Simulation summary

Calculations on a Ni_Ge center in eulytite-type BGO with r²SCAN with HSE06 band edges (remark: further charges may be stable) yield a unpaired electrons (charge +1) of 5, a unpaired electrons (charge 0) of 4, a unpaired electrons (charge -1) of 3, a unpaired electrons (charge -2) of 2, a unpaired electrons (charge -3) of 1 and a unpaired electrons (charge -4) of 0.00.
With DFT-r2SCAN, we obtain for Au₃In₂Ga (Cmcm) a field gradient Vzz (In) of -2.88 ×10²¹ V/m², a field gradient's asymmetry (In) of 0.42, a quadrupole coupling size (In) of 53.8 MHz, a highest NQR line (In) of 8.84 MHz, a field gradient Vzz (Ga) of 5.20 ×10²¹ V/m² and a field gradient's asymmetry (Ga) of 0.49.
With DFT-HSE06, we obtain for Ba₅As₂PO (Cmc2₁) a calculated band gap of 0.71 eV.
Calculations on Ge(110) covered by Au₂Ga with DFT-r2SCAN yield an interface energy of 0.36 J/m².
With r²SCAN+rVV10 with HSE06 band edges, we obtain for a V_Ge center in Ge₄Se₃S (P1̄) (site 2i at 0.24 0.87 0.38, in the growth that favours it most) a formation energy with Fermi level at valence band top (charge +2) of 1.67 eV, a formation energy with Fermi level at valence band top (charge +1) of 2.26 eV, a formation energy with Fermi level at valence band top (charge 0) of 1.50 eV and a formation energy with Fermi level at valence band top (charge -2) of 1.82 eV.
With DFT-r2SCAN, we obtain for Hf₃Fe₈Zn (R3m) a site moments (Zn) of -0.11 μB.
Calculations on a nearest-neighbor Hᵢ–B_Al pair in 2H-aluminum nitride with DFT-r2SCAN yield a metastable transition level above valence band (+1/0) of 3.72 eV and a metastable transition level above valence band (0/-1) of 2.94 eV.
With DFT-r2SCAN, we obtain for SrRhGa₂ (Pnma) an electrons per atom (filled shells, Rh 4d) of 8.5, a band centre from the Fermi level (filled shells, Rh 4d) of -2.56 eV, an electrons per atom (filled shells, Ga 4s) of 1.2, a band centre from the Fermi level (filled shells, Ga 4s) of -6.75 eV, an electrons per atom (filled shells, Ga 4p) of 2.3 and a band centre from the Fermi level (filled shells, Ga 4p) of -2.84 eV.
With DFT-r2SCAN, we obtain for Dy₃NiGaSe₇ (P6₃) a density of 6.98 g/cm³ and an energy above competing phases of 26 meV/atom.
Calculations on CaAu₂GaSn (P4/nmm) with DFT-r2SCAN yield a unscreened plasma energy of free electrons of 5.62 eV, a least unscreened plasma energy over polarisations of 3.79 eV, a lowest plasmon of 12.25 eV, a plasmonic quality −ε1/ε2 at 633 nm of 0.63, a sunlight absorbed by an opaque piece of 32 % and a daylight through a 10 nm film of 32 %.
With an optimally tuned hybrid (PBE-based, with a spin-orbit correction), we obtain for LiCu₃ZnSi₂S₇ (Cc) a calculated excess of the least direct gap over the band gap, by the optimally tuned hybrid of 0.00 eV.
With r²SCAN+rVV10, we obtain for Ge₃AsP₂ (C2/m) a rms displacement at 298 K (Ge, a) of 0.113 Å, a rms displacement at 298 K (Ge, b) of 0.088 Å, a rms displacement at 298 K (Ge, c) of 0.102 Å, a rms displacement at 298 K (As, a) of 0.106 Å, a rms displacement at 298 K (As, b) of 0.092 Å and a rms displacement at 298 K (As, c) of 0.116 Å.